First-principles data

Compound, Space group, Functional, Electron effective mass for density of states calculations [m_0], Effective density of states in the conduction band at 300 K [cm^-3], Energy difference between the first and second conduction bands [eV], Valence-band hole effective mass [m_0], Density of states effective mass of holes [m_0], Valence-band effective DOS at 300 K [cm^-3]
F7 H1 K3 Nb1 O1, C2/c, DFT (r2SCAN), 26, 3.3e+21, 0.00, 22, 16, 1.6e+21
Ca3 H2 O10 Si3, P-1, DFT (r2SCAN), 0.49, 8.5e+18, 1.28, 6.7, 6.6, 4.2e+20